DFT results

Task: estimate the SCAN result for fcc Ca.
Answer: unit-cell volume 170.8 Å³, number of atoms in the cell 4 and volume per atom 42.71 Å³

Q: What does DFT-r2SCAN give for ZrNbCAs [P6_3mc]?
A: The unit-cell volume is 122.4 Å³ and the number of atoms in the cell is 8.

Task: estimate the PET-OMat-S (machine-learned potential) result for Ti4NbCo [P4/mmm].
Answer: unit cell volume 96.24 Å³ and number of formula units Z 1

Task: estimate the DFT-r2SCAN result for LuRu2Si2 [I4/mmm].
Answer: unit-cell volume (10 atoms) 161.2 Å³ and volume per atom 16.12 Å³

Task: estimate the r2SCAN+rVV10+SOC result for Ca3HfRh8 [P3m1].
Answer: volume of the unit cell (12 atoms) 203.4 Å³

Q: What does DFT-r2SCAN give for MnNi2 [Cmmm]?
A: The unit cell volume is 138.0 Å³ and the number of formula units Z is 4.

Task: estimate the r2SCAN+D3(BJ) result for AlB3Sb4 [Pmm2].
Answer: conventional cell volume (Z = 1) 203.0 Å³

Task: estimate the r2SCAN0 result for CsHoZnTe3 [Cmcm].
Answer: conventional cell volume (Z = 4) 873.8 Å³ and volume per atom 36.41 Å³